PBE+D3(BJ) predicts that Rb3GaP2 [C2/c] (using the K3GaP2 cell parameters) has a direction-averaged hole mass mh (harmonic mean) of 1.535 m0.
DFT-LDA predicts that zinc-blende AlAs [F-43m] has a direction-averaged hole mass mh (harmonic mean) of 0.223 m0.
DFT-LDA predicts that nitratine (sodium nitrate) [R-3c] (external pressure of 7.5 GPa) (remark: doubtful) has a direction-averaged hole mass mh (harmonic mean) of 5.634 m0.
revPBE gives Cu3LaAl2O6 [C2/m] a direction-averaged hole mass mh (harmonic mean) of 2.191 m0.
DFT-LDA gives TlGaO2 [P4mm] (remark: doubtful) a direction-averaged hole mass mh (harmonic mean) of 1.149 m0.
AM05 predicts that wurtzite ZnO [P63mc] (-1% biaxial strain in the (0001) plane) has a direction-averaged hole mass mh (harmonic mean) of 0.441 m0, an E_strained − E_unstrained of 1.907 meV/atom and a half-trace of the in-plane stress tensor (compression negative) of -2.228 GPa. Measurements on unstrained ZnO (wurtzite, P63mc) find a hole mass of 0.59 m_e.
DFT-LDA gives calcite-type scandium borate (external pressure of 4.5 GPa) (remark: doubtful) a direction-averaged hole mass mh (harmonic mean) of 1.600 m0.
r2SCAN meta-GGA predicts that Sr3SnTe4 [Pm-3m] has a direction-averaged hole mass mh (harmonic mean) of 0.101 m0.